We ran r2SCAN meta-GGA on the 193Ir Mössbauer parameters of Zn2Ir4ZrHf (P4/mmm, No. 123) and found that its isomer shift at Ir nuclei with respect to a metallic Ir absorber is -0.13 mm/s.

We ran r2SCAN meta-GGA on the 193Ir Mössbauer parameters of GaIr (P213, No. 198) and found that its isomer shift at Ir nuclei with respect to a metallic Ir absorber is -1.22 mm/s.